Calculated properties

MACE-MPA-0 (machine-learned potential) predicts that Zn3As2O8 (P-1) has a cell volume V of 168.1 Å³ and a number of atoms in the cell of 13. r²SCAN+D3(BJ) gives Nb2CSe2 (R-3m) a cell volume V (hexagonal axes, 15 atoms) of 259.9 Å³. DFT (PBEsol) predicts that NbTi (Pm-3m) has a cell volume V (Z = 1) of 33.48 Å³ and a volume per atom of 16.74 Å³. optB88-vdW predicts that NbN (R3m) has a cell volume V (hexagonal axes) of 130.8 Å³ and a number of atoms in the cell of 12. Stillinger-Weber (force field) gives greenockite (CdS) a cell volume V (4 atoms) of 99.33 Å³. DFT (PBE) predicts that InMo3 (Fm-3m) has a cell volume V of 271.2 Å³ and a number of formula units Z of 4. SOGGA11 gives Ba2UMnO6 (Fm-3m) a cell volume V (Z = 4) of 627.2 Å³. DFT-LDA gives LaTaSi3 (P6_3/mmc) a cell volume V (Z = 2) of 186.3 Å³. SG4 predicts that V2Ni (C2/m) has a cell volume V (Z = 2) of 72.00 Å³. r2SCAN meta-GGA gives ordered Hf0.25Zr0.75 (P6/mmm) a cell volume V of 273.2 Å³ and a number of atoms in the cell of 12. BEEF-vdW gives Ti2WCr3 (P4/mmm) (remark: doubtful) a cell volume V (6 atoms) of 84.03 Å³ and a volume per atom of 14.01 Å³. r²SCAN+rVV10 gives CsSc10Te12 (P2/m) a cell volume V (Z = 1) of 683.8 Å³. DFT (PBEsol) gives SrSnSSe (P4/mmm) a cell volume V (Z = 1) of 107.2 Å³. DFT (PBE) predicts that Na2LiAs (P6_3/mmc) has a cell volume V of 176.3 Å³ and a number of formula units Z of 2. AM05 gives Sr2ZrMnO6 (P4/mmm) (remark: not the ground state) a cell volume V (10 atoms) of 126.9 Å³. PET-OMat-S (machine-learned potential) predicts that TiWN2 (P4/mmm) has a cell volume V of 39.83 Å³ and a number of atoms in the cell of 4. PET-MAD-S 1.6 (machine-learned potential) gives stannite Cu2ZnGeS4 (I-42m) a cell volume V of 296.9 Å³ and a number of atoms in the cell of 16. r2SCAN meta-GGA gives Rh2IrIn4 (R-3m) a cell volume V (hexagonal axes, Z = 3) of 385.6 Å³. r²SCAN+rVV10 gives K3AuS2 (R-3c) a cell volume V (hexagonal axes) of 1110 Å³, a number of formula units Z of 6 and a volume per atom of 30.82 Å³. r²SCAN+SOC gives LaZnGa (Ima2) a cell volume V (12 atoms) of 270.3 Å³. optB88-vdW gives Hf2TiGe2 (P4/mbm) a cell volume V of 182.6 Å³ and a number of formula units Z of 2. PET-MAD-S 1.6 (machine-learned potential) predicts that GaSeS (Pmna) has a cell volume V of 289.7 Å³ and a number of formula units Z of 4. r2SCAN meta-GGA gives ScZr2N3 (P-3m1) a cell volume V (6 atoms) of 70.97 Å³. SevenNet-l3i5 (machine-learned potential) gives MoCu5 (P-62m) a cell volume V (6 atoms) of 75.41 Å³.